| compound | symmetry | theory | result |
|---|---|---|---|
| Pd7V | I4/mmm | MEAM (force field) | unit cell volume 233.5 Å³; number of formula units Z 2 |
| Al2Ba2Se5 | P21/c | r²SCAN | unit cell volume (Z = 4) 1076 Å³; volume per atom 29.88 Å³ |
| Ba4LiB3N6 | Im-3m | SOGGA11-X | unit cell volume 496.7 Å³; number of atoms in the cell 28 |
| LiAsBr4 | C2/m | PET-OMAD-S+D3(BJ) (machine-learned potential) | unit cell volume (12 atoms) 291.4 Å³ |